Simulation summary

compound & space group & theory & result \\
\hline
HfNbCN & P4/mmm & PBE & volume of the unit cell 46.14 Å³; number of atoms in the cell 4 \\
CoPt3Cu2 & Pmm2 & r2SCAN & unit cell volume 81.75 Å³; number of atoms in the cell 6; volume per atom 13.62 Å³ \\
InCuGa2O4 & P-6m2 & SevenNet-l3i5+D3(BJ) (machine-learned potential) & conventional cell volume (Z = 1) 95.99 Å³; volume per atom 12.00 Å³ \\
Cu$_{2}$SnY$_{2}$ & P2/m & HSE06 & unit-cell volume 107.5 Å³; number of atoms in the cell 5 \\
calcite-type TiBO3 & R-3c & CHGNet 0.3.0 (machine-learned potential) & unit cell volume (hexagonal axes) 287.8 Å³; number of atoms in the cell 30 \\
ordered PbS$_{0.4}$Se$_{0.6}$ & Immm & HSE06 & unit-cell volume 565.2 Å³; number of atoms in the cell 20 \\
HgTe$_{2}$V & P6$_{3}$/mmc & r2SCAN & unit-cell volume 227.7 Å³; number of formula units Z 2 \\
CoNi$_{2}$Ru & R-3m & PET-OMat-S (machine-learned potential) & unit-cell volume (hexagonal axes) 141.2 Å³; number of formula units Z 3 \\
HfZr2MoC4 & R3m & MACE-MPA-0 (machine-learned potential) & unit cell volume (hexagonal axes) 295.0 Å³; number of atoms in the cell 24 \\
La$_{2}$MnO$_{4}$ & Cmce & r2SCAN & unit cell volume 408.0 Å³; number of formula units Z 4 \\
In4Te3 & Pnnm & HSE06 & cell volume V 930.2 Å³; number of formula units Z 4 \\
HfZr2S2Te4 & Cm & r2SCAN+D3(BJ) & unit cell volume 513.0 Å³; number of atoms in the cell 18 \\